First-principles data

Formula	Symmetry	Functional	Remark	Energy of mixing from ScAl3 and ZrAl3 in the Pm-3m structure [meV/atom]
Al9Sc2Zr	P-3m1, no. 164	DFT (PBEsol)	doubtful	-2.753